Computed values

* palmierite-type Ba₃P₂O₈: WC (remark: doubtful: it includes the strain energy of another functional's geometry) E_f -2.91 eV/atom [lab value: formation enthalpy = -998 kcal/mol (298 K)]
* beta-lutetium orthoborate: r2SCAN DOS effective mass md* of the conduction band 0.48 mₑ, effective density of states for electrons at T = 300 K 8.3e+18 cm^-3, E_CB2 − E_CB1 1.18 eV, hole effective mass 1.6 mₑ, m*_DOS,h 3.5 mₑ, Nv at 300 K 1.6e+20 cm^-3